Computed values

| Compound | Space group | Method | Result |
|---|---|---|---|
| LaAg4Al8 | I4/mmm | r2SCAN meta-GGA | average La Bader charge 1.29 e; average Ag Bader charge -1.32 e; average Al Bader charge 0.50 e |
| Ta$_{2}$Ba$_{4}$O$_{9}$ | C2/c | r2SCAN meta-GGA | average Ba Bader charge 1.58 e; average Ta Bader charge 2.93 e; average O Bader charge -1.35 e |
| Pu$_{3}$ScRb$_{4}$S$_{8}$ | R-3m | r2SCAN+rVV10 | average Rb Bader charge 0.79 e; average Sc Bader charge 1.90 e; average Pu Bader charge 1.81 e; average S Bader charge -1.32 e |
| AlRbF$_{4}$ | P4/mbm | r2SCAN meta-GGA | average Rb Bader charge 0.92 e; average Al Bader charge 2.65 e; average F Bader charge -0.89 e |
| OsCrSr$_{2}$O$_{6}$ | R-3 | r2SCAN+U | average Sr Bader charge 1.63 e; average Cr Bader charge 1.93 e; average Os Bader charge 2.30 e; average O Bader charge -1.25 e |
| Dy$_{2}$LaCs$_{3}$Se$_{6}$ | C2/m | r2SCAN+rVV10 | average Cs Bader charge 0.77 e; average La Bader charge 1.86 e; average Dy Bader charge 1.90 e; average Se Bader charge -1.33 e |
| Fe2OF2 | C2/c | r2SCAN+U | average Fe Bader charge 1.51 e; average O Bader charge -1.36 e; average F Bader charge -0.83 e |
| Ca2CoRh4B4 | Fmmm | r2SCAN meta-GGA | average Ca Bader charge 1.40 e; average Co Bader charge -0.16 e; average Rh Bader charge -0.49 e; average B Bader charge -0.17 e |
| In$_{2}$BaSe$_{2}$S$_{2}$ | Cccm | r2SCAN+rVV10 | average Ba Bader charge 1.52 e; average In Bader charge 1.23 e; average Se Bader charge -0.94 e; average S Bader charge -1.05 e |
| RuPdAg$_{2}$F$_{8}$ | P-1 | r2SCAN meta-GGA | average Ag Bader charge 0.88 e; average Pd Bader charge 1.14 e; average Ru Bader charge 2.18 e; average F Bader charge -0.63 e |
| Ta2Mn3Ge | P63/mmc | r2SCAN meta-GGA | average Ta Bader charge 0.77 e; average Mn Bader charge -0.21 e; average Ge Bader charge -0.89 e |
| Bi$_{2}$Mg$_{4}$RbAs | P4/mmm | r2SCAN+rVV10 | average Rb Bader charge 0.78 e; average Mg Bader charge 1.53 e; average Bi Bader charge -2.17 e; average As Bader charge -2.57 e |
| AlZn$_{2}$Au$_{2}$MgSc$_{2}$ | P-4m2 | r2SCAN meta-GGA | average Sc Bader charge 1.54 e; average Mg Bader charge 1.57 e; average Au Bader charge -2.15 e; average Zn Bader charge -0.74 e; average Al Bader charge 1.13 e |
| Al$_{2}$Sc$_{4}$Y | R-3m | r2SCAN meta-GGA | average Y Bader charge 1.29 e; average Sc Bader charge 0.78 e; average Al Bader charge -2.21 e |
| Sc6FeAs2 | P-62m | r2SCAN meta-GGA | average Sc Bader charge 1.28 e; average Fe Bader charge -3.39 e; average As Bader charge -2.15 e |
| CuPtRhTi | F-43m | r2SCAN meta-GGA | average Ti Bader charge 1.61 e; average Rh Bader charge -0.62 e; average Pt Bader charge -1.13 e; average Cu Bader charge 0.14 e |